Q: What does r2SCAN shifted to the HSE06 gap give for SnAg2KF8 (P2/m, #10)?
A: The refractive index at 589 nm (along b) is 1.09, the refractive index at 589 nm (at 33° from a) is 1.40 and the refractive index at 589 nm (at 39° from c) is 1.61.

Q: What does DFT-r2SCAN give for Ag2CuMg8 (C2/m, #12)?
A: The field gradient Vzz (Cu) is 1.65 ×10²¹ V/m², the field gradient's asymmetry (Cu) is 0.53, the quadrupole coupling size (Cu) is 8.76 MHz, the highest NQR line (Cu) is 4.58 MHz, the field gradient Vzz (Ag) is 2.65 ×10²¹ V/m² and the field gradient's asymmetry (Ag) is 0.69.

Task: estimate the r2SCAN+rVV10 result for Na3LiPd2H12 (P-4m2).
Answer: shear modulus 17 GPa and Young's modulus 42 GPa

Task: estimate the r2SCAN+U and HSE06 result for VCrY2O8 (F222, #22) (remark: signs depend on the cell's orientation).
Answer: piezoelectric stress coefficient (e14) -0.58 C/m², piezoelectric stress coefficient (e25) 0.01 C/m² and piezoelectric stress coefficient (e36) -0.06 C/m²

Q: What does Eliashberg theory (on r2SCAN's linear response, with PBEsol's spin-orbit correction) give for Ti4TaN5 (I4/m) (spin-orbit: if heavy)?
A: The superconducting temperature by isotropic Eliashberg theory is 15.4 K, the superconducting temperature by anisotropic Eliashberg theory in r2SCAN, with any correction for spin-orbit coupling is 15.3 K, the electron-phonon coupling λ is 0.92, the logarithmic mean energy of the phonons that couple in r2SCAN, with any correction for spin-orbit coupling is 27.3 meV, the Sommerfeld coefficient γ in r2SCAN, with any correction for spin-orbit coupling is 18.09 mJ/(mol K²) and the London penetration depth without defects in r2SCAN, with any correction for spin-orbit coupling is 38 nm.

Task: estimate the r2SCAN+rVV10 result for C16H13BrO2S (P-1, #2).
Answer: calculated band gap 2.76 eV

Q: What does DFT-r2SCAN give for the (001) surface of BaNO3Cl (Pnma, #62) (O-terminated, with N beneath)?
A: The calculated gap at face is 3.55 eV.

Q: What does DFT-r2SCAN give for Ti8C4O3N (R-3m, #166)?
A: The plasma frequency is 4.67 eV, the rms Fermi velocity is 4.78 ×10⁵ m/s, the resistivity times mean free path is 11.6 ×10⁻¹⁶ Ω m², the lowest plasma frequency is 3.64 eV, the highest plasma frequency is 5.11 eV and the resistivity times mean free path along best axis is 9.86 ×10⁻¹⁶ Ω m².

Q: What does DFT-r2SCAN give for ZnAuCa2 (Amm2, #38)?
A: The elastic constant (C11) is 71.0 GPa, the elastic constant (C12) is 35.2 GPa, the elastic constant (C13) is 35.4 GPa, the elastic constant (C22) is 51.1 GPa, the elastic constant (C23) is 32.5 GPa and the elastic constant (C33) is 66.3 GPa.

Q: What does DFT-PBEsol give for ordered MgSn0.75Ge0.25As2 (P1, #1)?
A: The hole mass (harmonic mean over directions) is 0.172 m_e.

Task: estimate the r2SCAN+rVV10 result for Sb5Se (Imm2, #44).
Answer: states at the Fermi level 0.50 per eV per atom

Q: What does DFT-PBEsol give for MnSrAs (P4/nmm, #129) (at 4.5 GPa)?
A: The bulk modulus is 46 GPa.